Density, by material and method

Pm2O3 (C2/m). Calculations give 7.34 g/cm³ with r2SCAN and 7.46 g/cm³ with PBEsol. In the lab it is 7.48 g/cm³ (B-form (monoclinic)) and 7.354 g/cm³ (monoclinic).

MAX-phase Cr2GeC. Calculations give 6.94 g/cm³ with PBE, 6.57 g/cm³ with r2SCAN and 7.22 g/cm³ with PBEsol. Measurements give 6.88 g/cm³.

NaVSe2 (R-3m). Calculations give 4.754 g/cm³ with PBEsol, 4.67 g/cm³ with r²SCAN+rVV10, 4.538 g/cm³ with PBE and 4.58 g/cm³ with r2SCAN. Measurements give 4.63 g/cm³ (type II, NaCrS2 type, 300 K, X-ray density, X-ray diffraction).

baddeleyite-type TiO2. Calculations give 4.57 g/cm³ with r2SCAN, 4.78 g/cm³ with LDA, 4.624 g/cm³ with PBEsol, 4.435 g/cm³ with PBE and 4.61 g/cm³ with HSE06. Experiment gives 4.72 g/cm³ (akaogiite).

layered LiCoO2 (R-3m). Calculations give 5.15 g/cm³ with r²SCAN+U+rVV10, 4.955 g/cm³ with PBE, 5.12 g/cm³ with r2SCAN, 5.14 g/cm³ with HSE06 and 5.148 g/cm³ with PBEsol. Measurements give 5.1 g/cm³ (α-NaFeO2 type, theoretical (X-ray) density) and 5.03 g/cm³.

LiZnSb (P63mc). Calculations give 5.64 g/cm³ with HSE06+D3 and 5.667 g/cm³ with LDA. Measurements give 5.222 g/cm³ (GaGeLi type).

Lu2Ni17 (P63/mmc). Calculations give 9.8 g/cm³ with r2SCAN. In the lab it is 9.591 g/cm³ (from lattice constants).

BaCoFe6O11 (R-3m). Calculations give 5.37 g/cm³ with r²SCAN+U. In the lab it is 5.4 g/cm³ (Y-type) and 5.35 g/cm³ (Y-type hexagonal ferrite, X-ray density).

A15 V3Ga (Pm-3n). Calculations give 7.016 g/cm³ with PBEsol, 6.738 g/cm³ with PBE and 6.859 g/cm³ with r2SCAN. Experiment gives 6.64 g/cm³ (x-ray lattice parameters) and 6.6 g/cm³ (A15 (Cr3Si type)).

Te2Cl (Pnma). Calculations give 5.15 g/cm³ with r²SCAN+rVV10, 5.21 g/cm³ with HSEsol and 4.87 g/cm³ with r2SCAN. Experiment gives 5.08 g/cm³ (single crystal, X-ray density, X-ray diffraction).

RuBr3 (P63/mcm). Calculations give 5.43 g/cm³ with r²SCAN+rVV10 and 5.397 g/cm³ with r²SCAN+D3(BJ). In the lab it is 5.3 g/cm³ (hexagonal).

Li2BaSi (Pmmn). Calculations give 3.002 g/cm³ with PBE, 3.04 g/cm³ with HSE06, 3.04 g/cm³ with r²SCAN+rVV10 and 3.01 g/cm³ with r2SCAN. Measurements give 2.99 g/cm³ (X-ray density).

K2ThO3 (C2/c). Calculations give 5.33 g/cm³ with r2SCAN and 5.42 g/cm³ with r²SCAN+rVV10. Measurements give 5.4 g/cm³ (monoclinic, Li2TiO3 type, experimental density).

Tb3CuGeSe7 (P63). Calculations give 6.87 g/cm³ with r2SCAN and 6.9 g/cm³ with HSE06. Measurements give 6.985 g/cm³ (hexagonal, calculated from X-ray cell).

V2AlC MAX phase (P63/mmc). Calculations give 4.97 g/cm³ with MS2, 4.87 g/cm³ with PBE, 4.95 g/cm³ with r2SCAN, 4.97 g/cm³ with r²SCAN+rVV10 and 5.003 g/cm³ with PBEsol. In the lab it is 4.81 g/cm³ (polycrystal) and 4.8 g/cm³ (211 MAX phase).

Pu (I4/mmm). Calculations give 17.43 g/cm³ with PBE and 16.91 g/cm³ with r2SCAN. Experiment gives 16 g/cm³ (δ', high-temperature phase), 16.03 g/cm³ (δ', tetragonal) and 15.99 g/cm³ (δ', tetragonal, phase stable 726-750 K).